Calculated properties

Pb2ZrO2Se2 (I4/mmm) | mBEEF | volume of the conventional unit cell (Z = 2) 290.0 Å³
MgCdSe2 (Cm) | r²SCAN+rVV10 | volume of the conventional unit cell (16 atoms) 435.4 Å³
SnSi3 (P3m1) | PET-MAD-S 1.6 (machine-learned potential) | volume of the conventional unit cell 94.26 Å³ | number of atoms in the cell 4
WMnCo2 (Fm-3m) | r2SCAN meta-GGA | volume of the conventional unit cell (16 atoms) 202.7 Å³
Sb4AlP4As (I-4m2) | r2SCAN meta-GGA | volume of the conventional unit cell (20 atoms) 536.4 Å³ | volume per atom 26.82 Å³
BaAuZn2 (R-3m) | PET-OMAD-S (machine-learned potential) | volume of the conventional unit cell (hexagonal axes, 12 atoms) 288.2 Å³ | volume per atom 24.02 Å³
ZrIrP (F-43m) | r²SCAN+D3(BJ)+SOC | volume of the conventional unit cell 214.5 Å³ | number of atoms in the cell 12
TiPd3 (I4/mmm) | r2SCAN meta-GGA | volume of the conventional unit cell 119.6 Å³ | number of atoms in the cell 8